First-principles data

Compound & Symmetry & Method & Remark & Result \\
\hline
Cr6RuSi & Pm-3 & r2SCAN & metallic, and in good metals electrons carry most of the heat & B/G 1.01; speed of sound (longitudinal) 6.22 km s⁻¹; transverse elastic wave velocity v$_{t}$ 4.06 km s⁻¹; average sound velocity 4.45 km s⁻¹; Debye temperature θ$_{D}$ 570 K; minimum lattice thermal conductivity 1.5 W/mK \\
ScRbSe$_{4}$ & P4/nbm & r2SCAN+rVV10 & - & distance to the convex hull 19 meV atom⁻¹; E$_{coh}$ 3.87 eV atom⁻¹; mass per unit volume 4.78 g/cm3 \\
Ta2NbN3 & P-62c & PBEsol & - & incompressibility 320 GPa \\
CeTl$_{2}$Sb$_{2}$S$_{6}$ & C2/m & r2SCAN+rVV10 & - & Sb–S nearest-neighbor distance 2.72 angstrom; Ce–S nearest-neighbor distance 2.73 angstrom; Tl–S nearest-neighbor distance 3.17 angstrom \\
AlY$_{3}$Ge$_{3}$ & Cmcm & r2SCAN & - & imaginary part of the interband dielectric function at 0.5 eV 36; imaginary part of the interband dielectric function at 0.75 eV 18; imaginary part of the interband dielectric function at 1 eV 16; imaginary part of the interband dielectric function at 1.25 eV 18; imaginary part of the interband dielectric function at 1.5 eV 21; imaginary part of the interband dielectric function at 2 eV 19 \\
La5RhIn2 & Pbam & r2SCAN & - & imaginary part of the interband dielectric function at 3 eV 9.6; imaginary part of the interband dielectric function at 5 eV 6.0 \\
Co$_{8}$B$_{3}$C & P422 & HISS & doubtful: the cell isn't fully relaxed & average volume per atom 9.3 Å3/atom \\
RhMg$_{4}$Ca & Pmma & r2SCAN & metallic, and in good metals electrons carry most of the heat & B/G 1.90; speed of sound (longitudinal) 5.03 km s⁻¹; transverse elastic wave velocity v$_{t}$ 2.80 km s⁻¹; average sound velocity 3.12 km s⁻¹; Debye temperature θ$_{D}$ 326 K; minimum lattice thermal conductivity 0.73 W/mK \\